DFT results

With PBEsol+SOC, we obtain for Sr₂AgAuCo₂Si₄ (space group C222) a density of electronic states g(E) within roughly 0.2 eV on either side of the Fermi level of 0.663 states/eV per atom, a highest spin magnetic moment among all atomic sites of 1.079 μB and a magnitude of the largest atomic orbital magnetic moment of 0.069 μB.
With r2SCAN+rVV10 shifted to the HSE06 gap, we obtain for KAuS₂ (space group P4/mbm) a calculated absorption threshold measured from the band-gap energy of 0.61 eV, a photon energy at which the direct absorption coefficient reaches 10 μm⁻¹ of 2.96 eV, a direct-transition absorption coefficient α(589 nm) of 0.00 per μm and a limiting efficiency of a 0.5-micrometre-thick solar cell based on the direct absorption spectrum of 8.6 %.
With DFT-r2SCAN, we obtain for AgCrSnSe₄ (space group Imma) an avg. Bader vol. (Ag) of 23.5 Å³, an avg. Bader vol. (Cr) of 11.1 Å³, an avg. Bader vol. (Sn) of 17.4 Å³ and an avg. Bader vol. (Se) of 28.8 Å³.
Calculations on FrCsRb2Pt2H4 (space group Amm2) with PET-MAD-S 1.6 (machine-learned potential) yield a formation energy per atom of -0.35 eV per atom.
With DFT-r2SCAN, we obtain for BaRuO5 (space group R-3c) an energy above the hull (EAH) of 126 meV atom⁻¹, an atomization energy per atom of 4.65 eV per atom and a crystal density of 4.56 g cm⁻³.
With DFT-HSE06, we obtain for Ti₅Ru₃ (space group Im-3m) a bulk modulus K of 203 GPa.
Calculations on Au2HgSiS3Te (space group Cm) with mBEEF (remark: doubtful) yield a CBM effective mass of 0.62 m_e.
Calculations on the (011) face of PbMg₁₅Te₈S₈ (space group C2) with DFT-r2SCAN yield an E_surf of 0.44 J m-2.
With r2SCAN+rVV10, we obtain for Pt3Rh2Se10 (space group P-3m1) a reflectance at 450 nm of 51 %, a reflectance at 550 nm of 48 %, a reflectance at 633 nm of 52 % and a reflectance at 650 nm of 51 %.
Calculations on Fe₃Co₄In (space group P4/mmm) with r2SCAN+DMFT at 600 K with a fixed double counting, paramagnetic yield a band gap of the paramagnetic state from DMFT of 0.0 eV, a maximum DMFT instantaneous local moment √⟨m_z²⟩ of 2.76 μB and a largest long-lived local moment of the paramagnet along a single axis from dynamical mean-field theory of 2.55 μB.
With PBE0, we obtain for a complex of an O interstitial and an O interstitial in InGaZnO₄ (IGZO) (space group P2/m) (ordered alloy phase) (remark: O_i–O_i(-4) may not be converged; at or just beyond a band edge in HSE06) a (2-/4-) level relative to the valence band maximum of 3.39 eV.
With DFT-r2SCAN, we obtain for AgIn₂Ga₂ (space group P4/mbm) a Fermi-level density of states of 0.39 per eV per atom.
Calculations on Sr₂NbWN₅ (space group Cmc2₁) with DFT-r2SCAN yield a maximum phonon frequency of 958 cm^-1, a frequency of the uppermost LO branch as q → 0 of 951 cm^-1, a first moment of the normalized phonon density of states of 355 cm^-1, a Debye temperature from the mean phonon frequency of 680 K, a widest phononic band gap of 57 cm^-1 and a vibrational zero-point energy of 66.0 meV atom⁻¹.
With MS2, we obtain for TaNb₂Pt₃Al₆ (space group Cmmm) (remark: doubtful: it includes the strain energy of another functional's geometry) a mixing enthalpy with respect to P4/mmm NbPtAl₂ and P4/mmm TaPtAl₂ of 1.232 meV atom⁻¹.
With MACE-MPA-0+D3(BJ) (machine-learned potential), we obtain for AuBGeO₄ (space group I-4) (remark: without LO-TO splitting) a top zone-centre optical mode of 907 cm^-1.
Calculations on YIr₄In (space group F-43m) with DFT-r2SCAN yield an imaginary part of the interband dielectric function at 0.5 eV of 121, an imaginary part of the interband dielectric function at 0.75 eV of 71, an imaginary part of the interband dielectric function at 1 eV of 46, an imaginary part of the interband dielectric function at 1.25 eV of 41, an imaginary part of the interband dielectric function at 1.5 eV of 25 and an imaginary part of the interband dielectric function at 2 eV of 49.
With r2SCAN+rVV10, we obtain for Co₇In (space group Fm-3m) a formation energy per atom of 0.16 eV per atom.
Calculations on an As-on-B antisite defect in quartz-type boron arsenate (at the allowed chemical potentials that minimize its formation energy) with r2SCAN with HSE06 band edges (remark: further charges may be stable) yield a defect formation energy ΔHD,q (q = +2, EF = EV) of -3.60 eV, a defect formation energy ΔHD,q (q = +1, EF = EV) of -0.70 eV and a defect formation energy ΔHD,q (q = 0, EF = EV) of 2.17 eV.
With DFT-r2SCAN, we obtain for the (101) face of Mn₃IrAl (space group P2₁2₁2₁) an E_surf of 1.90 J m-2.
With DFT-r2SCAN, we obtain for Ba₄SrAu₂O₈ (space group I4/mmm) an ion-clamped dielectric constant of 4.45, a lattice contribution to the static dielectric constant of 17.8, a RI of 2.11, a birefringence of 0.152, a reflectance in the transparent region below the gap of 0.127 and an electronic polarizability αe of 32.7 Å³ per formula unit.
With r2SCAN+U, we obtain for AgNiF3 (space group Cmcm) an rms vibrational amplitude of silver along a single axis at T = 298 K of 0.117 Å, an rms vibrational amplitude of nickel along a single axis at T = 298 K of 0.088 Å and an rms vibrational amplitude of fluorine along a single axis at T = 298 K of 0.110 Å.
With DFT-r2SCAN, we obtain for Ca3Ni4Sn4 (space group I-43m) a Ni spin moment magnitude (with SOC) of 0.24 μB and a total spin moment (SOC included) of 1.20 μB per formula unit.
Calculations on GdNi₂Sn₂ (space group P4/nmm) with DFT-r2SCAN (remark: has imaginary modes) yield a most imaginary phonon frequency of -33 cm^-1 and a maximum phonon frequency of 255 cm^-1.
Calculations on NiCoSe₂ (space group P-4m2) with r2SCAN+rVV10 yield a crystal density of 6.24 g cm⁻³.
With DFT-HSE06, we obtain for interstitial Na in diamond cubic Si (space group Fd-3m) a total magnetization for charge state q = +1 of 0 μB.
Calculations on VW₅Ir₆ (space group Immm) with DFT-r2SCAN yield a bulk modulus K of 349 GPa.
Calculations on a neutral interstitial H atom in Sc₂Te (space group I4/mmm) (30-atom simulation cell, Sc-rich chemical potentials) with PET-OMat-S (machine-learned potential) yield a formation energy of -0.73 eV.
Calculations on BaCaAuSb (space group F-43m) with r2SCAN+rVV10 and r2SCAN yield a dimensionless Fröhlich coupling strength for electrons of 0.298, a binding energy of the electron polaron of 5.3 meV, an electron-polaron mass m_pol of 0.18 m_e, a hole Fröhlich coupling constant of 0.352, an E_bind of the hole polaron of 6.3 meV and a hole polaron effective mass of 0.28 m_e.
Calculations on a complex of an As-for-Si substitution and a Si-on-C antisite defect in 4H-silicon carbide (space group P6₃mc) with DFT-HSE06 (remark: As_Si–Si_C(+1) can rearrange into a lower defect; As_Si–Si_C can rearrange into a lower defect) yield an E_bind (As(Si)⁺ + Si(C)⁰ -> (As(Si)-Si(C))⁺, positive means attraction) of 0.65 eV.
Calculations on Sr₃In(BO₃)₃ (space group R-3) with DFT-r2SCAN yield an avg. Bader vol. (Sr) of 16.3 Å³, an avg. Bader vol. (In) of 11.4 Å³, an avg. Bader vol. (B) of 1.5 Å³ and an avg. Bader vol. (O) of 14.7 Å³.
With DFT-r2SCAN, we obtain for ordered In₀.₅Al₀.₅N (space group Pna2₁) a temperature derivative of the valence band maximum energy at 300 K without thermal expansion of 0.21 meV/K, a fixed-lattice zero-point renormalisation of the valence band edge of 133 meV and a VBM renormalization at 300 K without thermal expansion of 167 meV.
With DFT-r2SCAN, we obtain for Pd₂Se (space group C2/c) a Fermi-level density of states of 0.53 per eV per atom.